We ran r2SCAN shifted to the HSE06 gap on SrCuF5 [C2/c] and found that its onset of direct absorption at 1 per μm is 3.53 eV, its calculated onset above band gap is 0.05 eV, its onset of direct absorption at 10 per μm is 3.54 eV, its direct absorption at 589 nm is 0.00 per μm and its efficiency of an ideal solar cell 0.5 μm thick by direct absorption is 1.0 %.

We ran r2SCAN shifted to the HSE06 gap on 10H-CSi [P3m1] and found that its onset of direct absorption at 1 per μm is 4.66 eV, its calculated onset above band gap is 1.76 eV, its onset of direct absorption at 10 per μm is 5.38 eV, its direct absorption at 589 nm is 0.00 per μm and its efficiency of an ideal solar cell 0.5 μm thick by direct absorption is 0.0 %.

We ran r2SCAN shifted to the HSE06 gap on In3O8Rb3Sn [R-3m] and found that its onset of direct absorption at 1 per μm is 4.16 eV, its calculated onset above band gap is 0.44 eV, its onset of direct absorption at 10 per μm is 4.80 eV, its direct absorption at 589 nm is 0.00 per μm and its efficiency of an ideal solar cell 0.5 μm thick by direct absorption is 0.0 %.

We ran r2SCAN shifted to the HSE06 gap on GaPO4·H2O [C2/c] and found that its onset of direct absorption at 1 per μm is 7.56 eV, its calculated onset above band gap is 1.17 eV, its onset of direct absorption at 10 per μm is 8.14 eV, its direct absorption at 589 nm is 0.00 per μm and its efficiency of an ideal solar cell 0.5 μm thick by direct absorption is 0.0 %.

We ran r2SCAN+U+rVV10 shifted to the HSE06 gap on FeO6Si2 [C2/c] and found that its onset of direct absorption at 1 per μm is 2.89 eV, its calculated onset above band gap is 0.13 eV, its onset of direct absorption at 10 per μm is 3.27 eV, its direct absorption at 589 nm is 0.00 per μm and its efficiency of an ideal solar cell 0.5 μm thick by direct absorption is 4.4 %.

When FrO2Sm [R-3m] is calculated with r2SCAN shifted to the HSE06 gap (remark: 4f levels left out), the onset of direct absorption at 1 per μm is 3.95 eV, the calculated onset above band gap is 0.20 eV, the onset of direct absorption at 10 per μm is 5.49 eV, the direct absorption at 589 nm is 0.00 per μm and the efficiency of an ideal solar cell 0.5 μm thick by direct absorption is 0.1 %.

When GeI3Rb [P212121] is calculated with r2SCAN+rVV10 shifted to the HSE06 gap, the onset of direct absorption at 1 per μm is 2.96 eV, the calculated onset above band gap is 0.16 eV, the onset of direct absorption at 10 per μm is 3.43 eV, the direct absorption at 589 nm is 0.00 per μm and the efficiency of an ideal solar cell 0.5 μm thick by direct absorption is 4.7 %.

When MnO7P2Sr [P21/c] is calculated with r2SCAN+U shifted to the HSE06 gap, the onset of direct absorption at 1 per μm is 6.31 eV, the calculated onset above band gap is 0.87 eV, the onset of direct absorption at 10 per μm is 7.96 eV, the direct absorption at 589 nm is 0.00 per μm and the efficiency of an ideal solar cell 0.5 μm thick by direct absorption is 0.0 %.